{"formula": "orthorhombic MnScAlS₄", "sg": "Imma, orthorhombic", "xc": "r²SCAN", "rms vibrational amplitude of manganese along a single axis at T = 0 K [Å]": 0.053, "rms vibrational amplitude of scandium along a single axis at T = 0 K [Å]": 0.048, "rms vibrational amplitude of aluminum along a single axis at T = 0 K [Å]": 0.051, "rms vibrational amplitude of sulfur along a single axis at T = 0 K [Å]": 0.051}
{"formula": "trigonal HfNb₂C₃", "sg": "P3̄m1, trigonal", "xc": "r²SCAN", "rms vibrational amplitude of hafnium along a single axis at T = 0 K [Å]": 0.026, "rms vibrational amplitude of niobium along a single axis at T = 0 K [Å]": 0.032, "rms vibrational amplitude of carbon along a single axis at T = 0 K [Å]": 0.050}
{"formula": "tetragonal BaSrTiO₄", "sg": "I4mm, tetragonal", "xc": "r²SCAN", "rms vibrational amplitude of barium along a single axis at T = 0 K [Å]": 0.034, "rms vibrational amplitude of strontium along a single axis at T = 0 K [Å]": 0.042, "rms vibrational amplitude of titanium along a single axis at T = 0 K [Å]": 0.040, "rms vibrational amplitude of oxygen along a single axis at T = 0 K [Å]": 0.061}
{"formula": "trigonal GeAsTe₃", "sg": "P3̄1m, trigonal", "xc": "r2SCAN+rVV10", "rms vibrational amplitude of germanium along a single axis at T = 0 K [Å]": 0.045, "rms vibrational amplitude of arsenic along a single axis at T = 0 K [Å]": 0.054, "rms vibrational amplitude of tellurium along a single axis at T = 0 K [Å]": 0.044}
{"formula": "hexagonal YNiP", "sg": "P6₃/mmc, hexagonal", "xc": "r²SCAN", "rms vibrational amplitude of yttrium along a single axis at T = 0 K [Å]": 0.038, "rms vibrational amplitude of nickel along a single axis at T = 0 K [Å]": 0.042, "rms vibrational amplitude of phosphorus along a single axis at T = 0 K [Å]": 0.046}
{"formula": "SrMg3TiN4", "sg": "Cm", "xc": "r²SCAN", "rms vibrational amplitude of strontium along a single axis at T = 0 K [Å]": 0.042, "rms vibrational amplitude of magnesium along a single axis at T = 0 K [Å]": 0.049, "rms vibrational amplitude of titanium along a single axis at T = 0 K [Å]": 0.037, "rms vibrational amplitude of nitrogen along a single axis at T = 0 K [Å]": 0.056}
{"formula": "cubic nickel(II) orthosilicate", "sg": "Fd3̄m, cubic", "xc": "r2SCAN+U", "rms vibrational amplitude of nickel along a single axis at T = 0 K [Å]": 0.037, "rms vibrational amplitude of silicon along a single axis at T = 0 K [Å]": 0.038, "rms vibrational amplitude of oxygen along a single axis at T = 0 K [Å]": 0.050}
{"formula": "tetragonal TiTaC₂", "sg": "P4/mmm, tetragonal", "xc": "r²SCAN", "rms vibrational amplitude of titanium along a single axis at T = 0 K [Å]": 0.037, "rms vibrational amplitude of tantalum along a single axis at T = 0 K [Å]": 0.026, "rms vibrational amplitude of carbon along a single axis at T = 0 K [Å]": 0.049}
{"formula": "BaCaMg2Si2", "sg": "P-3m1", "xc": "r²SCAN", "rms vibrational amplitude of barium along a single axis at T = 0 K [Å]": 0.043, "rms vibrational amplitude of calcium along a single axis at T = 0 K [Å]": 0.056, "rms vibrational amplitude of magnesium along a single axis at T = 0 K [Å]": 0.065, "rms vibrational amplitude of silicon along a single axis at T = 0 K [Å]": 0.058}
{"formula": "cubic ordered InAs₀.₂₅P₀.₇₅", "sg": "P4̄3m, cubic", "xc": "r2SCAN+rVV10", "rms vibrational amplitude of indium along a single axis at T = 0 K [Å]": 0.041, "rms vibrational amplitude of arsenic along a single axis at T = 0 K [Å]": 0.042, "rms vibrational amplitude of phosphorus along a single axis at T = 0 K [Å]": 0.050}
{"formula": "trigonal Sr₃Te₂S", "sg": "P3̄m1, trigonal", "xc": "r2SCAN+rVV10", "rms vibrational amplitude of strontium along a single axis at T = 0 K [Å]": 0.044, "rms vibrational amplitude of tellurium along a single axis at T = 0 K [Å]": 0.040, "rms vibrational amplitude of sulfur along a single axis at T = 0 K [Å]": 0.056}
{"formula": "triclinic KC₃O₅N₄H", "sg": "P1̄, triclinic", "xc": "r²SCAN", "rms vibrational amplitude of potassium along a single axis at T = 0 K [Å]": 0.066, "rms vibrational amplitude of carbon along a single axis at T = 0 K [Å]": 0.067, "rms vibrational amplitude of oxygen along a single axis at T = 0 K [Å]": 0.078, "rms vibrational amplitude of nitrogen along a single axis at T = 0 K [Å]": 0.069, "rms vibrational amplitude of hydrogen along a single axis at T = 0 K [Å]": 0.148}
{"formula": "tetragonal ErTi₂Ga₄", "sg": "I4/mmm, tetragonal", "xc": "r²SCAN", "rms vibrational amplitude of erbium along a single axis at T = 0 K [Å]": 0.035, "rms vibrational amplitude of titanium along a single axis at T = 0 K [Å]": 0.043, "rms vibrational amplitude of gallium along a single axis at T = 0 K [Å]": 0.044}
{"formula": "monoclinic Cs₂KMn(CN)₆", "sg": "P2₁/c, monoclinic", "xc": "r²SCAN", "rms vibrational amplitude of cesium along a single axis at T = 0 K [Å]": 0.059, "rms vibrational amplitude of potassium along a single axis at T = 0 K [Å]": 0.066, "rms vibrational amplitude of manganese along a single axis at T = 0 K [Å]": 0.051, "rms vibrational amplitude of carbon along a single axis at T = 0 K [Å]": 0.075, "rms vibrational amplitude of nitrogen along a single axis at T = 0 K [Å]": 0.094}
{"formula": "monoclinic ordered Sc₀.₂₅Al₀.₇₅N", "sg": "Cm, monoclinic", "xc": "r²SCAN", "rms vibrational amplitude of scandium along a single axis at T = 0 K [Å]": 0.039, "rms vibrational amplitude of aluminum along a single axis at T = 0 K [Å]": 0.043, "rms vibrational amplitude of nitrogen along a single axis at T = 0 K [Å]": 0.050}
{"formula": "orthorhombic Rb₂MnS₂", "sg": "Ibam, orthorhombic", "xc": "r2SCAN+rVV10", "rms vibrational amplitude of rubidium along a single axis at T = 0 K [Å]": 0.054, "rms vibrational amplitude of manganese along a single axis at T = 0 K [Å]": 0.050, "rms vibrational amplitude of sulfur along a single axis at T = 0 K [Å]": 0.060}
{"formula": "Sr2Cu2CoO2S2", "sg": "I4/mmm", "xc": "r²SCAN", "rms vibrational amplitude of strontium along a single axis at T = 0 K [Å]": 0.041, "rms vibrational amplitude of copper along a single axis at T = 0 K [Å]": 0.058, "rms vibrational amplitude of cobalt along a single axis at T = 0 K [Å]": 0.042, "rms vibrational amplitude of oxygen along a single axis at T = 0 K [Å]": 0.060, "rms vibrational amplitude of sulfur along a single axis at T = 0 K [Å]": 0.053}
{"formula": "triclinic BaBi₂F₁₂", "sg": "P1̄, triclinic", "xc": "r2SCAN+rVV10", "rms vibrational amplitude of barium along a single axis at T = 0 K [Å]": 0.041, "rms vibrational amplitude of bismuth along a single axis at T = 0 K [Å]": 0.034, "rms vibrational amplitude of fluorine along a single axis at T = 0 K [Å]": 0.069}
{"formula": "tetragonal Mg₂GeSe₄", "sg": "I4̄2m, tetragonal", "xc": "r2SCAN+rVV10", "rms vibrational amplitude of magnesium along a single axis at T = 0 K [Å]": 0.062, "rms vibrational amplitude of germanium along a single axis at T = 0 K [Å]": 0.044, "rms vibrational amplitude of selenium along a single axis at T = 0 K [Å]": 0.048}
{"formula": "trigonal InGaIrO₆", "sg": "P3̄1c, trigonal", "xc": "r²SCAN", "rms vibrational amplitude of indium along a single axis at T = 0 K [Å]": 0.033, "rms vibrational amplitude of gallium along a single axis at T = 0 K [Å]": 0.037, "rms vibrational amplitude of iridium along a single axis at T = 0 K [Å]": 0.025, "rms vibrational amplitude of oxygen along a single axis at T = 0 K [Å]": 0.053}
{"formula": "trigonal Te", "sg": "P3121", "xc": "r2SCAN+rVV10", "rms vibrational amplitude of tellurium along a single axis at T = 0 K [Å]": 0.043}
{"formula": "tetragonal YTe₂", "sg": "P4/nmm, tetragonal", "xc": "r2SCAN+rVV10", "rms vibrational amplitude of yttrium along a single axis at T = 0 K [Å]": 0.045, "rms vibrational amplitude of tellurium along a single axis at T = 0 K [Å]": 0.042}
{"formula": "NiHfF6", "sg": "R-3", "xc": "r2SCAN+U", "rms vibrational amplitude of nickel along a single axis at T = 0 K [Å]": 0.040, "rms vibrational amplitude of hafnium along a single axis at T = 0 K [Å]": 0.031, "rms vibrational amplitude of fluorine along a single axis at T = 0 K [Å]": 0.066}
{"formula": "tetragonal strontium hydride bromide", "sg": "P4/nmm, tetragonal", "xc": "r²SCAN", "rms vibrational amplitude of strontium along a single axis at T = 0 K [Å]": 0.045, "rms vibrational amplitude of hydrogen along a single axis at T = 0 K [Å]": 0.143, "rms vibrational amplitude of bromine along a single axis at T = 0 K [Å]": 0.049}
{"formula": "Rb4La3CeSe8", "sg": "R-3m", "xc": "r2SCAN+rVV10", "rms vibrational amplitude of rubidium along a single axis at T = 0 K [Å]": 0.052, "rms vibrational amplitude of lanthanum along a single axis at T = 0 K [Å]": 0.037, "rms vibrational amplitude of cerium along a single axis at T = 0 K [Å]": 0.037, "rms vibrational amplitude of selenium along a single axis at T = 0 K [Å]": 0.045}
{"formula": "trigonal Ba₂CuZnO₂Se₂", "sg": "P3m1, trigonal", "xc": "r²SCAN", "rms vibrational amplitude of barium along a single axis at T = 0 K [Å]": 0.040, "rms vibrational amplitude of copper along a single axis at T = 0 K [Å]": 0.053, "rms vibrational amplitude of zinc along a single axis at T = 0 K [Å]": 0.049, "rms vibrational amplitude of oxygen along a single axis at T = 0 K [Å]": 0.063, "rms vibrational amplitude of selenium along a single axis at T = 0 K [Å]": 0.045}
{"formula": "cubic potassium monosilicide", "sg": "P4̄3n, cubic", "xc": "r²SCAN", "rms vibrational amplitude of potassium along a single axis at T = 0 K [Å]": 0.070, "rms vibrational amplitude of silicon along a single axis at T = 0 K [Å]": 0.064}
{"formula": "hexagonal Ba₃Mn₂HfO₉", "sg": "P6₃/mmc, hexagonal", "xc": "r2SCAN+U", "rms vibrational amplitude of barium along a single axis at T = 0 K [Å]": 0.035, "rms vibrational amplitude of manganese along a single axis at T = 0 K [Å]": 0.034, "rms vibrational amplitude of hafnium along a single axis at T = 0 K [Å]": 0.026, "rms vibrational amplitude of oxygen along a single axis at T = 0 K [Å]": 0.056}
{"formula": "monoclinic Ba₂Cu(PO₄)₂", "sg": "C2/m, monoclinic", "xc": "r²SCAN", "rms vibrational amplitude of barium along a single axis at T = 0 K [Å]": 0.037, "rms vibrational amplitude of copper along a single axis at T = 0 K [Å]": 0.041, "rms vibrational amplitude of phosphorus along a single axis at T = 0 K [Å]": 0.042, "rms vibrational amplitude of oxygen along a single axis at T = 0 K [Å]": 0.061}
{"formula": "half-Heusler TiRhSb", "sg": "F4̄3m, cubic", "xc": "r²SCAN", "rms vibrational amplitude of titanium along a single axis at T = 0 K [Å]": 0.041, "rms vibrational amplitude of rhodium along a single axis at T = 0 K [Å]": 0.034, "rms vibrational amplitude of antimony along a single axis at T = 0 K [Å]": 0.032}
{"formula": "tetragonal RuBi₄I₂", "sg": "I4/m, tetragonal", "xc": "r2SCAN+rVV10", "rms vibrational amplitude of ruthenium along a single axis at T = 0 K [Å]": 0.036, "rms vibrational amplitude of bismuth along a single axis at T = 0 K [Å]": 0.037, "rms vibrational amplitude of iodine along a single axis at T = 0 K [Å]": 0.053}
{"formula": "monoclinic Nd₂MgSnO₆", "sg": "P2₁/c, monoclinic", "xc": "r²SCAN", "rms vibrational amplitude of neodymium along a single axis at T = 0 K [Å]": 0.032, "rms vibrational amplitude of magnesium along a single axis at T = 0 K [Å]": 0.048, "rms vibrational amplitude of tin along a single axis at T = 0 K [Å]": 0.029, "rms vibrational amplitude of oxygen along a single axis at T = 0 K [Å]": 0.056}